Compound	Space group	Method	Remark	Electronic term of the EO tensor element r43 [pm/V]	Electronic term of the EO tensor element r32 [pm/V]	Electronic term of the EO tensor element r63 [pm/V]	Electronic term of the EO tensor element r52 [pm/V]	Electronic term of the EO tensor element r41 [pm/V]	Electronic term of the EO tensor element r22 [pm/V]
BaSrMgSi2O7	#4	DFT (r2SCAN)	signs depend on the cell's orientation	-0.12	-0.12	0.05	0.05	0.05	0.14